Calculated properties

| Crystal | Space group | Case | Method | Remark | Result | experiment |
|---|---|---|---|---|---|---|
| CaHg3 | P63/mmc, #194 | - | r²SCAN | - | ΔEf -0.4 eV per atom | formation enthalpy -180 kJ/mol (298 K, Knudsen effusion mass spectrometry) |
| Cl6HgInV | C2, #5 | - | r²SCAN+U+rVV10 shifted to the HSE06 gap | - | calculated blueshift of the absorption onset from the bandgap 0.05 eV; lowest photon energy with direct absorption coefficient α_dir ≥ 10 μm⁻¹ 1.45 eV; α_direct at λ = 589 nm 0.00 per μm; theoretical maximum power conversion efficiency of a 0.5 μm thick solar cell from direct absorption 15.9 % | - |
| Ge(001)/NiGe(212) heterointerface with B atoms occupying Ge sites | - | 1.55×10¹⁴ per cm² | r²SCAN | the Fermi level reaches a band edge; an idealized interface; this method failed its lab check | Schottky barrier height for electrons 0.40 eV; SBH for holes -0.04 eV | - |
| GePt5Si | P4/mmm, #123 | - | HSE | - | calculated SOC-corrected band gap 0.00 eV | - |
| YAu4ZnAl2 | R-3m | - | r²SCAN | - | colour parameter L* 83; a* coordinate in CIELAB color space 0.00; CIELAB b* 5; CIELAB chroma C* 5 | - |
| Bi5Nb2O12 | C2/m, #12 | - | HSE | - | maximum absolute site-projected moment within Nb spheres 0.20 Bohr magnetons | - |
| Ag2GeHgS3Te | Cm, #8 | - | HSE06+SOC | - | S (undoped, 600 K) -419 uV/K; S (undoped, 900 K) -281 uV/K | - |
| LaPd4Zn | F-43m | - | HSE | - | calculated bandgap energy 0.0 eV | - |
| CuPtTa (001) surface | Pnma, #62 | - | r²SCAN | - | surface energy 2.3 J/m2 | - |
| LaPd2Si2 | C2/c | - | r²SCAN | - | ΔEf -0.9 eV per atom | - |
| BLaPt2 | P6222, #180 | - | r²SCAN | - | colour parameter L* 74; a* coordinate in CIELAB color space -2; CIELAB b* 4; CIELAB chroma C* 4 | - |
| BiCu2ScSe4 | Fmm2, #42 | - | ωB97X | - | calculated bandgap energy 5.3 eV | - |
| tetragonal yttrium niobate | I41/a, #88 | substitutional Co on the Nb site (CoNb) | r²SCAN with HSE06 band edges | further charges may be stable | (3+/2+) level relative to the valence band maximum 0.73 eV; (3+/2+) level's depth below the conduction band minimum 4.72 eV; (2+/0) level relative to the valence band maximum 0.97 eV; (2+/0) level's depth below the conduction band minimum 4.49 eV; (0/−) level relative to the valence band maximum 1.49 eV; (0/−) level's depth below the conduction band minimum 3.97 eV | - |
| F6LaSc (100) surface | Fm-3m, #225 | outermost layer F, subsurface LaScF4, from the bulk band edges | r²SCAN | - | surface EA 2.5 eV | - |
| CaGa2WTe6 | P-1 | - | r²SCAN | - | average volume per atom 33 Å^3/atom | - |
| Cu3GeSe4 | I-42m, #121 | - | r²SCAN | - | R at λ = 450 nm 24 %; R at λ = 550 nm 22 %; R at λ = 633 nm 25 %; R at λ = 650 nm 26 % | - |